First-principles data

r2SCAN+U gives CsFeO$_{2}$ (space group I$\bar{4}$2d) a cell volume V of 296.6 Å³ and a number of atoms in the cell of 16.

SOGGA gives LaTi$_{2}$Si$_{4}$ (space group I4/mmm) a unit cell volume of 231.0 Å³, a number of formula units Z of 2 and a volume per atom of 16.50 Å³.

DFT-PBE gives YAu3 (space group P63/mmc) a unit cell volume of 163.4 Å³, a number of atoms in the cell of 8 and a volume per atom of 20.42 Å³.

DFT (r2SCAN) gives CoPtPd$_{2}$Ni$_{4}$ (space group P4mm) a cell volume of 99.53 Å³ and a number of formula units Z of 1.